Computed values

- Ba3Pd2 (P-3m1): DFT (r2SCAN) ratio of the second-largest to the largest principal plasma energy 0.94, fraction of incident solar radiation absorbed by a flat surface 57 %, T_vis (daylight, 10 nm thick film) 45 %, plasmonic FOM (−Re ε/Im ε) at 633 nm 0.00, reflectance (633 nm) 35 %, polarization-dependent reflectance difference (633 nm) 3 points
- Heusler GeMnPd2: DFT (r2SCAN) ratio of the second-largest to the largest principal plasma energy 1, fraction of incident solar radiation absorbed by a flat surface 40 %, T_vis (daylight, 10 nm thick film) 48 %, plasmonic FOM (−Re ε/Im ε) at 633 nm 0.31, reflectance (633 nm) 49 %, polarization-dependent reflectance difference (633 nm) 0 points
- Ga2La3Zn3 (Cmcm): DFT (r2SCAN) ratio of the second-largest to the largest principal plasma energy 0.92, fraction of incident solar radiation absorbed by a flat surface 42 %, T_vis (daylight, 10 nm thick film) 20 %, plasmonic FOM (−Re ε/Im ε) at 633 nm 0.00, reflectance (633 nm) 57 %, polarization-dependent reflectance difference (633 nm) 4 points
- Mg4Ga2SiB2 (P-6m2): DFT (r2SCAN) ratio of the second-largest to the largest principal plasma energy 1, fraction of incident solar radiation absorbed by a flat surface 23 %, T_vis (daylight, 10 nm thick film) 22 %, plasmonic FOM (−Re ε/Im ε) at 633 nm 0.85, reflectance (633 nm) 70 %, polarization-dependent reflectance difference (633 nm) 39 points